[r2SCAN] Li3N-type sodium nitride: real permittivity ε′ at 633 nm = 4.3, imaginary part of the dielectric constant at a wavelength of 633 nm = 4.4
[r2SCAN] La₂Au₃ZnAl₄ (P-4m2): calculated E_g (with SOC) = 0.00 eV
[r2SCAN+rVV10] Cs2MnSnTe4 (Fddd): 5p orbital population per Sn atom (occupied states) = 2.4, 5s orbital population per Te atom (occupied states) = 1.8, barycentre of the filled part of the Te 5s band referenced to the valence band edge E_v = -10.33 eV, 5p orbital population per Te atom (occupied states) = 4.7, barycentre of the filled part of the Te 5p band referenced to the valence band edge E_v = -1.65 eV
[MS2] Ti₂WIn (P4/mmm), uniaxial strain ε = +2% along [110]: DOS near E_F (about ±0.2 eV) = 0.607 states/eV per atom, Fermi-surface average of v_F = 3.533 10⁵ m/s